DFT results

When strontium aluminum oxide (Sr3AlO) (space group Pm-3m, #221) is calculated with vdW-DF-C09, the conventional cell volume (5 atoms) is 133.6 Å³. We ran PET-OMat-S (machine-learned potential) on zirconium sulfide (Zr3S4) (space group Cmmm, #65) and found that its conventional cell volume is 274.7 Å³ and its number of atoms in the cell is 14. We ran DFT-r2SCAN on CoPO4 (space group Pnma) and found that its conventional cell volume is 261.4 Å³, its number of formula units Z is 4 and its volume per atom is 10.89 Å³. When trogtalite (CoSe2) is calculated with vdW-DF-cx, the conventional cell volume (Z = 4) is 191.8 Å³ and the volume per atom is 15.98 Å³. We ran DFT-r2SCAN on orthorhombic Y2W3O12 (space group Pbcn) and found that its conventional cell volume is 1434 Å³ and its number of atoms in the cell is 68. When YScN2 (space group Pmmm) is calculated with DFT-r2SCAN, the conventional cell volume is 157.1 Å³ and the number of atoms in the cell is 12. When beta-CrPO4 is calculated with r²SCAN+U, the conventional cell volume is 247.7 Å³ and the number of formula units Z is 4. When BaSrGe (space group F-43m) is calculated with PET-OMAD-S (machine-learned potential), the conventional cell volume is 465.3 Å³ and the number of formula units Z is 4. We ran r²SCAN+rVV10 on C17H18ClNO (space group P-1, #2) and found that its conventional cell volume (Z = 2) is 708.3 Å³ and its volume per atom is 9.320 Å³. We ran DFT-r2SCAN on hafnium rhenium silicide (HfReSi) (space group P-62m, #189) and found that its conventional cell volume is 140.8 Å³ and its number of atoms in the cell is 9. We ran PET-OMAD-S (machine-learned potential) on magnesium chromium oxide (MgCrO4) (space group Cmcm, #63) and found that its conventional cell volume is 290.8 Å³ and its number of formula units Z is 4. We ran DFT-r2SCAN on ordered Mg0.25Cd0.25Zn0.5S (space group I-4, #82) and found that its conventional cell volume is 346.7 Å³ and its number of atoms in the cell is 16. We ran DFT-r2SCAN on intermetallic Sc2MnAl3 (space group R-3m, #166) and found that its conventional cell volume (hexagonal axes) is 319.0 Å³ and its number of formula units Z is 3. When UPdSb2 (space group P4/nmm) is calculated with DFT-PBEsol (remark: not the ground state), the conventional cell volume (8 atoms) is 174.7 Å³. When cesium rubidium tin iodide (CsRbSnI6) (space group I-4m2, #119) is calculated with DFT (LDA), the conventional cell volume is 725.1 Å³ and the number of atoms in the cell is 18. When palladium gallium selenide (Pd6GaSe2) (space group I4mm, #107) is calculated with DFT-r2SCAN, the conventional cell volume is 307.1 Å³ and the number of atoms in the cell is 18. We ran DFT-PBEsol on cesium lithium bismuth antimonide (Cs2Li4BiSb) (space group Pmm2, #25) and found that its conventional cell volume is 254.1 Å³, its number of formula units Z is 1 and its volume per atom is 31.76 Å³. We ran DFT-PBEsol on intermetallic Li2Rh (space group P6/mmm, #191) and found that its conventional cell volume (Z = 1) is 39.03 Å³. We ran DFT-r2SCAN on ZrPt2Ni (space group P4/mmm) and found that its conventional cell volume is 60.91 Å³ and its number of formula units Z is 1. We ran vdW-DF-cx on magnesium aluminum hydride (MgAl2H8) (space group P-3m1, #164) and found that its conventional cell volume (Z = 1) is 137.9 Å³. We ran vdW-DF3-opt1 on PbNbNO2 (space group I4cm, #108) and found that its conventional cell volume is 272.5 Å³ and its number of atoms in the cell is 20. We ran r²SCAN+U on Ba2CoSbO6 (space group Amm2) and found that its conventional cell volume (80 atoms) is 1102 Å³. When Ca2NCl (space group R-3m) is calculated with TPSS, the conventional cell volume (hexagonal axes, 12 atoms) is 230.8 Å³. When strontium rhodium germanide (SrRh2Ge2) (space group I4/mmm, #139) is calculated with DFT-PBEsol, the conventional cell volume (Z = 2) is 185.6 Å³ and the volume per atom is 18.56 Å³. When Zr3TaPt2Ge4 (space group Cm) is calculated with DFT-r2SCAN, the conventional cell volume (20 atoms) is 352.4 Å³. When CoNi2 (space group P-3m1) is calculated with PET-OMat-S (machine-learned potential), the conventional cell volume (Z = 1) is 32.33 Å³. We ran PBE+D3 on Hg2STe (space group P-4m2, #115) and found that its conventional cell volume is 121.1 Å³, its number of formula units Z is 1 and its volume per atom is 30.28 Å³. We ran DFT-r2SCAN on zinc beryllium fluoride (ZnBeF4) (space group P3121, #152) and found that its conventional cell volume is 227.5 Å³ and its number of formula units Z is 3. We ran DFT-PBE on Cu2ScAlO4 (space group C2/m) and found that its conventional cell volume is 187.3 Å³ and its number of atoms in the cell is 16. When intermetallic Ta6RhPt (space group P4/mmm, #123) is calculated with DFT-r2SCAN, the conventional cell volume is 137.5 Å³ and the number of formula units Z is 1. We ran DFT-r2SCAN on tantalum nitride (Ta5N3) (space group P321, #150) and found that its conventional cell volume is 913.0 Å³, its number of atoms in the cell is 72 and its volume per atom is 12.68 Å³. We ran DFT-r2SCAN on 4H-Si and found that its conventional cell volume is 161.3 Å³, its number of atoms in the cell is 8 and its volume per atom is 20.16 Å³.